Simulation summary

Crystal & Symmetry & Functional & Remark & Result \\
\hline
VSe₂ & C2/m & r²SCAN+rVV10 & - & ΔE_hull 10 meV/atom; atomisation energy per atom 4.29 eV atom⁻¹; DOS at EF 0.44 per eV per atom; Sommerfeld parameter γ from the bare DOS at EF 3.09 mJ/(mol K²); density 5.62 g/cc \\
Rh₃Zn₂Ge & Cmmm & r²SCAN & - & ΔE_hull 18 meV/atom; atomisation energy per atom 4.41 eV atom⁻¹; DOS at EF 0.23 per eV per atom; Sommerfeld parameter γ from the bare DOS at EF 3.30 mJ/(mol K²); density 10.59 g/cc \\
Y₈AsP₄S₃ & R3̄m & r²SCAN & - & ΔE_hull 2 meV/atom; atomisation energy per atom 5.72 eV atom⁻¹; DOS at EF 0.28 per eV per atom; Sommerfeld parameter γ from the bare DOS at EF 10.6 mJ/(mol K²); density 4.64 g/cc \\
Y₄Ni₂InSi₄ & C2/m & r²SCAN & - & ΔE_hull 5 meV/atom; atomisation energy per atom 5.11 eV atom⁻¹; DOS at EF 0.30 per eV per atom; Sommerfeld parameter γ from the bare DOS at EF 7.8 mJ/(mol K²); density 5.55 g/cc \\
Ta₃S₅ & P1 & r²SCAN & - & ΔE_hull 0.0 meV/atom; atomisation energy per atom 6.07 eV atom⁻¹; DOS at EF 0.05 per eV per atom; Sommerfeld parameter γ from the bare DOS at EF 0.88 mJ/(mol K²); density 8.05 g/cc; ΔEf with SOC -1.235 eV atom⁻¹ \\
FeCuZn₃ & P2₁/m & r²SCAN & - & ΔE_hull 68 meV/atom; atomisation energy per atom 2.61 eV atom⁻¹; DOS at EF 0.34 per eV per atom; Sommerfeld parameter γ from the bare DOS at EF 3.95 mJ/(mol K²); density 8.15 g/cc \\
Nb₂RhGa₃ & P6₃/mmc & r²SCAN & - & ΔE_hull 0.0 meV/atom; atomisation energy per atom 5.00 eV atom⁻¹; DOS at EF 0.47 per eV per atom; Sommerfeld parameter γ from the bare DOS at EF 6.66 mJ/(mol K²); density 9.05 g/cc \\
Hf₂ZrCoCu₂Al₃ & Amm2 & r²SCAN & - & ΔE_hull 2 meV/atom; atomisation energy per atom 5.12 eV atom⁻¹; DOS at EF 0.63 per eV per atom; Sommerfeld parameter γ from the bare DOS at EF 13.32 mJ/(mol K²); density 8.28 g/cc; ΔEf with SOC -0.491 eV atom⁻¹ \\
Pt2Zn13 & P-1 & r²SCAN & - & ΔE_hull 51 meV/atom; atomisation energy per atom 2.25 eV atom⁻¹; DOS at EF 0.21 per eV per atom; Sommerfeld parameter γ from the bare DOS at EF 7.5 mJ/(mol K²); density 9.49 g/cc; ΔEf with SOC -0.206 eV atom⁻¹ \\
TmCuSb₂ & P4/nmm & r²SCAN & 4f levels left out & ΔE_hull 16 meV/atom; DOS at EF 0.30 per eV per atom; Sommerfeld parameter γ from the bare DOS at EF 2.80 mJ/(mol K²); density 8.91 g/cc; ΔEf with SOC -0.640 eV atom⁻¹ \\
LiYbCu₂P₂ & P3̄m1 & r²SCAN & - & ΔE_hull 0.0 meV/atom; atomisation energy per atom 3.85 eV atom⁻¹; DOS at EF 0.69 per eV per atom; Sommerfeld parameter γ from the bare DOS at EF 9.66 mJ/(mol K²); density 6.92 g/cc; ΔEf with SOC -0.840 eV atom⁻¹ \\
Ti₅MnCo₄ & P4/mmm & r²SCAN & - & ΔE_hull 0.0 meV/atom; atomisation energy per atom 4.92 eV atom⁻¹; DOS at EF 0.49 per eV per atom; Sommerfeld parameter γ from the bare DOS at EF 11.6 mJ/(mol K²); density 6.66 g/cc \\
Ni₄Rh₃B₄ & Immm & r²SCAN & - & ΔE_hull 94 meV/atom; atomisation energy per atom 5.67 eV atom⁻¹; DOS at EF 0.54 per eV per atom; Sommerfeld parameter γ from the bare DOS at EF 13.9 mJ/(mol K²); density 9.24 g/cc \\
ScPdZn₂ & Cmcm & r²SCAN & - & ΔE_hull 34 meV/atom; atomisation energy per atom 3.32 eV atom⁻¹; DOS at EF 0.53 per eV per atom; Sommerfeld parameter γ from the bare DOS at EF 5.00 mJ/(mol K²); density 7.05 g/cc \\
Y₂Sc₃S₇ & C2/m & r²SCAN & - & ΔE_hull 0.0 meV/atom; atomisation energy per atom 5.72 eV atom⁻¹; DOS at EF 0.12 per eV per atom; Sommerfeld parameter γ from the bare DOS at EF 3.5 mJ/(mol K²); density 3.64 g/cc \\
PtAl₃ & Cmcm & r²SCAN & - & ΔE_hull 57 meV/atom; atomisation energy per atom 4.79 eV atom⁻¹; DOS at EF 0.27 per eV per atom; Sommerfeld parameter γ from the bare DOS at EF 2.52 mJ/(mol K²); density 7.03 g/cc; ΔEf with SOC -0.672 eV atom⁻¹ \\